When monoclinic Ba3 O6 Rh1 (C2/m) is calculated with HSE06 (remark: not the ground state), the total spin moment is 3.0 μB per formula unit.
We ran HSE06 on monoclinic Fe2 O5 P1 (C2/c) and found that its net moment is 0.00 μB/formula unit.